Calculated properties

| compound | space group | case | method | remark | result | experiment |
|---|---|---|---|---|---|---|
| I-42d ZnGeAs2 (101) grown on I-42d ZnSnAs2 (101), coincidence cell 2 | - | - | r2SCAN+rVV10 | not checked against measurements | valence band offset ΔEv (positive if lower in the substrate) 0.00 eV; conduction band offset ΔEc (positive if lower in the substrate) 0.32 eV | - |
| cubic cesium lithium aluminum chloride (Cs2LiAlCl6) | #225 | at 0.5 gigapascals | GGA-PBEsol | - | lowest zone-centre optic mode frequency (negative when imaginary) 60.78 cm⁻¹; average electronic part of the relative permittivity 3.174; directionally averaged long-wavelength refractive index 1.782; ne − no 0.000 | - |
| amorphous Hf0.61Zr0.2Si0.19O1.31N0.46 | - | - | r²SCAN | a learned potential made the glass | DC dielectric constant 18.7 | - |
| Ba2SrCaTa2O9 | P-3m1 | - | OFR2 | doubtful: the cell and its end members may not have kept one structure | energy relative to the composition-weighted average of Ba3CaTa2O9 and Sr3CaTa2O9 in their P-3m1 forms -4.096 meV/atom | - |
| Be2GeSiP4 | I-4 | O on P's site | r2SCAN with HSE06 band edges | - | (+/0) donor level above the valence band 0.57 eV; (+/0) donor level below the conduction band 1.00 eV; (0/-) acceptor level above the valence band 1.15 eV; (0/-) acceptor level below the conduction band 0.43 eV | - |
| VCuAl | P4/nmm | - | DFT-LDA | - | electronic DOS in a window of about ±0.2 eV centered on the Fermi energy 0.557 states/eV per atom | - |
| orthorhombic lithium magnesium bromide (Li2MgBr4) | #65 | vacancy on the Mg sublattice (VMg) | r2SCAN with HSE06 band edges | - | (2+/+) double donor level above the valence band 0.65 eV; (2+/+) double donor level below the conduction band 5.16 eV; (-/2-) double acceptor level above the valence band 2.10 eV; (-/2-) double acceptor level below the conduction band 3.70 eV | - |
| 2H-aluminium nitride | - | C substitutional on N next to a Si substitutional on Al (CN–SiAl) | HSE | - | binding energy for C_N (q = +1) + Si_Al (q = +1) → (C_N-Si_Al) (q = +2) (positive = bound) -0.16 eV; binding energy for C_N (q = 0) + Si_Al (q = +1) → (C_N-Si_Al) (q = +1) (positive = bound) 0.49 eV; binding energy for C_N (q = -1) + Si_Al (q = +1) → (C_N-Si_Al) (q = 0) (positive = bound) 1.24 eV | - |
| monoclinic Sr-Mg-Ga compound Sr3Mg2Ga4 | #12 | - | r²SCAN | - | nearest-neighbour Ga–Ga distance 2.67 Å; closest Mg–Ga contact distance 2.77 Å; closest Sr–Ga contact distance 3.25 Å | - |
| orthorhombic barium digermanate | #64 | Co substitutional on Ge (CoGe), at (0, 0.17, 0.82), Wyckoff 8f | HSE | - | (+/0) donor level above the valence band 0.40 eV; (+/0) donor level below the conduction band 3.51 eV; (0/-) acceptor level above the valence band 1.51 eV; (0/-) acceptor level below the conduction band 2.40 eV; (-/2-) double acceptor level above the valence band 3.17 eV; (-/2-) double acceptor level below the conduction band 0.74 eV | - |
| tetragonal spinel trimanganese tetroxide (001) surface | - | terminated by a half-occupied layer of Mn, with Mn2O4 beneath | r2SCAN+U | - | local magnetic moment of the topmost Mn atoms 4.00 Bohr magnetons | - |
| cubic Au-Ag-In compound AuAg3In8 (111) surface | #221 | 11.4 Å thick | r²SCAN | - | mean NN distance 2.835 Å; slab thickness between the outermost nuclei 9.416 Å; minimum interatomic distance 2.812 Å | - |
| trigonal Co-Ni-Cu-Ga compound CoNi2CuGa6 (01-11) surface | #156 | treated as non-magnetic | r²SCAN | - | specific surface energy 1.38 J/m^2 | - |
| cubic BAs | F-43m | B vacancy | r2SCAN with HSE06 band edges | further charges may be stable | full width at half maximum of the emission band at 300 K for electron capture at charge 0 0.24 eV | - |
| Co4CuSe8 | F-43m | +1.2% uniaxial strain along [001] | r²SCAN | - | volume 18.6 Å3/atom | - |
| tetragonal Zr-Ta-Sn compound ZrTaSn | #129 | - | r²SCAN | - | average interband ε₂ between 800 and 2500 nm 33 | - |
| Ca3Mg2Ni2As4 | P-3m1 | - | r²SCAN | - | Ni magnetic moment 0.28 Bohr magnetons | - |
| PtAg2CuAl4 | P3m1 | - | PET-OMat-S (machine-learned potential) | - | lowest zone-centre optic mode frequency (negative when imaginary) 15.82 cm⁻¹ | - |
| Y2RuPt | P4/mmm | - | r²SCAN | - | (ρλ)_max (worst transport axis) 16.8 ×10⁻¹⁶ Ω m² | - |
| cubic Ba-Zn-In compound Ba2ZnIn | #225 | - | GGA-PBEsol | - | volume 34.4 Å3/atom | - |
| trigonal GaAlSeS | #164 | freestanding sheet, 2-layer slab | HSE06+D3 | - | valence band maximum below the vacuum level 6.73 eV | - |
| Ruddlesden-Popper dibarium stannate | - | vacancy on the O sublattice (VO), Wyck. 4e, frac. coords [0, 0, 0.16] | r2SCAN with HSE06 band edges | further charges may be stable | (2+/+) double donor level above the valence band 2.57 eV; (2+/+) double donor level below the conduction band 1.80 eV; (+/0) donor level above the valence band 2.79 eV; (+/0) donor level below the conduction band 1.58 eV | - |
| Ca3Pd2Au9 | Immm | - | r²SCAN | - | imaginary part of the dielectric constant due to interband transitions at 0.5 eV 82; imaginary part of the dielectric constant due to interband transitions at 0.75 eV 39; imaginary part of the dielectric constant due to interband transitions at 1 eV 31; imaginary part of the dielectric constant due to interband transitions at 1.25 eV 23; imaginary part of the dielectric constant due to interband transitions at 1.5 eV 16; imaginary part of the dielectric constant due to interband transitions at 2 eV 13 | - |
| monoclinic Sr6Sb2AsP | #14 | - | HSE | - | calculated minimum direct energy gap 1.55 eV; calculated band gap with SOC 1.47 eV; calculated minimum vertical band gap in the presence of SOC 1.47 eV | - |
| trigonal Ca2Au2AsSb | #156 | - | GGA-PBEsol | - | enthalpy of formation -0.84 eV/atom | - |
| Sc6FeTe2 | P-62m | (10-10) surface, ending in Sc over Te | r²SCAN | - | work function 3.23 eV | - |
| luneburgite Mg3[BPO4(OH)3]2·6H2O | - | - | r2SCAN+rVV10 | - | rigidity modulus 37.4 GPa; Young's modulus 92.1 GPa; ν 0.23; ρ_calc 2.27 g/cm^3; bulk modulus (K) 56.0 GPa; universal anisotropy 0.50 | density = 2.204 g/cm³ (lüneburgite, triclinic, calculated from X-ray cell) |
| orthorhombic Cr-Ni compound CrNi2 | #63 | - | r²SCAN | - | volume 10.6 Å3/atom | - |
| tetragonal strontium tetrachloroaluminate | #142 | - | r2SCAN+rVV10 | - | mean Bader charge on strontium atoms 1.65 e; mean Bader charge on aluminum atoms 2.46 e; mean Bader charge on chlorine atoms -0.82 e | - |
| Co3NiSn2 | P4/mmm | - | r²SCAN | - | volume 13.8 Å3/atom | - |
| C6H6AgNO3S | P21/c | - | r²SCAN | - | r2SCAN Eg w/o SOC 3.36 eV | - |
| rhombohedral cobalt palladium fluoride (CoPdF6) | #148 | at 300 kelvin | r2SCAN+U | - | wavenumber below which vibrational modes carry 50% of the heat current 67 cm⁻¹; wavenumber below which vibrational modes carry 90% of the heat current 144 cm⁻¹ | - |